Calculated properties

Task: estimate the r2SCAN meta-GGA result for SrLa2Sc2O7 in I4/mmm, no. 139.
Answer: incompressibility 148 GPa

Q: What does PET-OMat-S (machine-learned potential) give for Li4Hf2Se5S in Pm, no. 6?
A: The incompressibility is 36 GPa.

Q: What does r2SCAN meta-GGA give for Sc3Hf4TiN8 in R-3m, no. 166?
A: The incompressibility is 249 GPa.

Q: What does r²SCAN+rVV10 give for Hf2TiS6 in C2/m, no. 12?
A: The incompressibility is 39 GPa.

Q: What does r²SCAN+U give for CuCoO3 in R-3, no. 148?
A: The incompressibility is 227 GPa.

Task: estimate the MACE-MPA-0 (machine-learned potential) result for VGeO4 in I-4, no. 82 (remark: doubtful: it relaxed to a cell whose proportions differ from the given one's by over 8%).
Answer: incompressibility 19 GPa

Q: What does r²SCAN+rVV10 give for NaAlGeTe4 in I-4?
A: The incompressibility is 20 GPa.

Q: What does r2SCAN meta-GGA give for HfTi2N in Cmmm, no. 65?
A: The incompressibility is 157 GPa.

Task: estimate the r2SCAN meta-GGA result for Ti5WRu4 in P4/mmm, no. 123.
Answer: incompressibility 222 GPa

Task: estimate the DFT (PBEsol) result for Ca2AgN in Cmcm.
Answer: incompressibility 56 GPa

Task: estimate the PET-OMAD-S (machine-learned potential) result for NaNbSe2 in P63/mmc, no. 194.
Answer: incompressibility 64 GPa

Q: What does r2SCAN meta-GGA give for TaMnIr2 in P4/mmm, no. 123?
A: The incompressibility is 248 GPa.

Task: estimate the r2SCAN meta-GGA result for antiperovskite Ni3InC.
Answer: incompressibility 206 GPa

Task: estimate the PET-OMAD-S (machine-learned potential) result for NbNi3 in Fmmm, no. 69.
Answer: incompressibility 211 GPa

Q: What does r2SCAN meta-GGA give for rhombohedral BiAlO3?
A: The incompressibility is 140 GPa.

Task: estimate the HSE12 result for CaPd7 in Fm-3m, no. 225.
Answer: incompressibility 136 GPa

Q: What does PET-MAD-S 1.6 (machine-learned potential) give for La4Zn3 in R-3?
A: The incompressibility is 39 GPa.

Q: What does r2SCAN meta-GGA give for Ba2Mg2As2O in C2/m, no. 12?
A: The incompressibility is 52 GPa.

Q: What does r2SCAN meta-GGA give for HoNiSn in Pnma?
A: The incompressibility is 100 GPa.

Task: estimate the r2SCAN meta-GGA result for SrPt3Au2 in P6/mmm, no. 191.
Answer: incompressibility 147 GPa

Task: estimate the DFT (PBEsol) result for ScZrN2 in P4/mmm.
Answer: incompressibility 245 GPa

Task: estimate the vdW-DF2 result for PdSn2 in Fm-3m.
Answer: incompressibility 53 GPa

Task: estimate the SevenNet-0 (machine-learned potential) result for Ba2AlTaO6 in P4/mmm.
Answer: incompressibility 149 GPa

Q: What does DFT (PBEsol) give for Mg2Y3Al in P-3m1, no. 164?
A: The incompressibility is 52 GPa.